Simulation summary

Task: estimate the r2SCAN, quasi-harmonic to first order, at constant pressure, with the electrons' part, if any result for GaAl2P3 [Cc].
Answer: constant-pressure heat capacity C_p at room temperature computed with the r2SCAN functional 126.0 J/(mol K)

Q: What does r2SCAN, quasi-harmonic to first order, at constant pressure, with the electrons' part, if any give for ScSbO4 [Cmmm]?
A: The constant-pressure heat capacity C_p at room temperature computed with the r2SCAN functional is 110.4 J/(mol K).